formula	space group	method	result	observed
TlSO₃Cl	R-3m	r2SCAN shifted to the HSE06 gap	n⊥c (λ = 589 nm) 1.83; c-axis refractive index at 589 nm 1.96	-
SnS	P212121	r2SCAN+rVV10 shifted to the HSE06 gap	na(589 nm) 3.92; refractive index n along [010] at λ = 589 nm 4.31; c-axis refractive index at 589 nm 4.52	SnS (orthorhombic): refractive index 3.6 (single crystal, infrared, extrapolated to zero wavelength, excluding lattice and free-carrier parts, infrared reflection)
KBSe₄	C2/c	r2SCAN+rVV10 shifted to the HSE06 gap	n(589 nm) at 60° from the a axis 2.21; refractive index n along [010] at λ = 589 nm 2.39; n(589 nm) at 28° from c 2.92	-
FePaSi₂O₈	I-4m2	r2SCAN+U shifted to the HSE06 gap	n⊥c (λ = 589 nm) 2.07; c-axis refractive index at 589 nm 2.12	-
AgBiP₂Se₆	R-3	r2SCAN+rVV10 shifted to the HSE06 gap	n⊥c (λ = 589 nm) 3.87; c-axis refractive index at 589 nm 3.30	-
Ag3NbI2F6	C2/m	r2SCAN shifted to the HSE06 gap	n(589 nm) at 38° from the a axis 1.89; refractive index n along [010] at λ = 589 nm 1.95; n(589 nm) at 40° from c 2.02	-
Ba4Mn3ZrO12	R-3m	r2SCAN+U shifted to the HSE06 gap	n⊥c (λ = 589 nm) 2.24; c-axis refractive index at 589 nm 2.35	-
Tl3CrBr6	P21/c	r2SCAN+U+rVV10 shifted to the HSE06 gap	n(589 nm) at 28° from the a axis 2.39; n(589 nm) at 58° from c 2.44; refractive index n along [010] at λ = 589 nm 2.58	-
C21H15FO2S	P21	r2SCAN+rVV10 shifted to the HSE06 gap	refractive index n along [010] at λ = 589 nm 1.63; n(589 nm) at 15° from c 1.96; n(589 nm) at 34° from the a axis 2.33	-
Cs3MnF6	I4/mmm	r2SCAN+U shifted to the HSE06 gap	n⊥c (λ = 589 nm) 1.54; c-axis refractive index at 589 nm 1.49	-
NH4La(C2O4)2	P21/c	r2SCAN+rVV10 shifted to the HSE06 gap	n(589 nm) at 29° from the a axis 1.60; refractive index n along [010] at λ = 589 nm 1.68; n(589 nm) at 28° from c 1.80	-
Li₂Sr₅Cl₁₂	C2/m	r2SCAN+rVV10 shifted to the HSE06 gap	refractive index n along [010] at λ = 589 nm 1.68; n(589 nm) nearly ⊥ bc 1.70; n(589 nm) at 9° from c 1.70	-
Bi₃SeCl₇	P3m1	r2SCAN shifted to the HSE06 gap + SOC	n⊥c (λ = 589 nm) 2.58; c-axis refractive index at 589 nm 2.41	-
SrNbF7	P21/m	r2SCAN shifted to the HSE06 gap	refractive index n along [010] at λ = 589 nm 1.60; n(589 nm) at 4° from the a axis 1.60; refractive index approximately perpendicular to (001) at a wavelength of 589 nm 1.62	-
Ca₃PbTe₄	Pmmm	r2SCAN shifted to the HSE06 gap + SOC	na(589 nm) 3.39; refractive index n along [010] at λ = 589 nm 3.96; c-axis refractive index at 589 nm 3.28	-
CsPtHCl₆	P1	r2SCAN+rVV10 shifted to the HSE06 gap	n(589 nm) at 42° from c 1.97; refractive index at 589 nm in a direction 32° from the b axis 2.00; n(589 nm) at 43° from the a axis 2.07	-